With r²SCAN+U, we obtain for quadruple perovskite CaCu3Mn4O12 (Im-3) (at 600 K) a median phonon group velocity (heat-carrying modes) of 4.1 km s⁻¹.
With r²SCAN+U, we obtain for CuCo3(PO4)4 (Pm, No. 6) (T = 600 K) a median speed of the phonons responsible for heat conduction along the hardest heat-flow direction of 1.9 km s⁻¹ and a τ_median of heat carriers along the axis of smallest κ of 2.3 ps.
With r²SCAN+U, we obtain for Fe(PO4)F (C2/c, No. 15) (T = 600 K) a median speed of the phonons responsible for heat conduction along the hardest heat-flow direction of 1.7 km s⁻¹ and a τ_median of heat carriers along the axis of smallest κ of 1.1 ps.
Calculations on AgBS2 (R3c) (at 300 K) with r2SCAN yield a median phonon group velocity (heat-carrying modes) of 1.2 km s⁻¹.
With r²SCAN+U, we obtain for FeAs2O6 (C2/m, No. 12) (T = 300 K) a median speed of the phonons responsible for heat conduction along the hardest heat-flow direction of 2.4 km s⁻¹ and a τ_median of heat carriers along the axis of smallest κ of 15 ps.
Calculations on Ba2Cu3O4F2 (I4/mmm, No. 139) (T = 300 K) with r2SCAN yield a median speed of the phonons responsible for heat conduction along the hardest heat-flow direction of 1.4 km s⁻¹ and a τ_median of heat carriers along the axis of smallest κ of 3.4 ps.
Calculations on potassium chromium disulfide (KCrS2) (R-3m, No. 166) (T = 600 K) with r2SCAN yield a median heat-carrier speed in the most thermally conductive direction of 2.3 km s⁻¹ and a median τ of heat-carrying phonons along the κ_max direction of 3.0 ps.
Calculations on BaAu2SiSe3S (P1, No. 1) (T = 600 K) with r²SCAN+rVV10 yield a median speed of the phonons responsible for heat conduction along the hardest heat-flow direction of 0.80 km s⁻¹ and a τ_median of heat carriers along the axis of smallest κ of 4.7 ps.